First-principles data

According to r2SCAN+U+rVV10, FeI (F-43m, No. 216) has a net magnetization per magnetic atom after relaxation of the spin directions of 0.00 μB.